Simulation summary

## CaMg$_2$Ag$_3$ (P4/mmm)
r2SCAN results
L* value: 93
CIELAB a* (+ red, − green): 0.00
b*: 0.00
colour coordinate C* (CIELAB): 1

## Sc5Ni2Ga5 (C2/m)
r2SCAN results
L* value: 77
CIELAB a* (+ red, − green): -1
b*: 0.00
colour coordinate C* (CIELAB): 1

## InZrS$_2$ (P3m1)
r2SCAN+rVV10 results
L* value: 63
CIELAB a* (+ red, − green): 0.00
b*: -14
colour coordinate C* (CIELAB): 14

## YAl$_3$Ge$_3$ (R$\bar{3}$)
r2SCAN results
L* value: 73
CIELAB a* (+ red, − green): 1
b*: -6
colour coordinate C* (CIELAB): 6

## MgPt$_3$Ga$_3$ (R$\bar{3}$)
r2SCAN results
L* value: 80
CIELAB a* (+ red, − green): 0.00
b*: 1
colour coordinate C* (CIELAB): 1

## Sr$_2$Rh$_2$Ga (Immm)
r2SCAN results
L* value: 74
CIELAB a* (+ red, − green): 0.00
b*: 2
colour coordinate C* (CIELAB): 2

## δ-NiIn
r2SCAN results
L* value: 74
CIELAB a* (+ red, − green): -7
b*: 15
colour coordinate C* (CIELAB): 16

## ordered Hf$_{0.5}$Zr$_{0.5}$Ir (Cmcm)
r2SCAN results
L* value: 76
CIELAB a* (+ red, − green): 0.00
b*: 4
colour coordinate C* (CIELAB): 4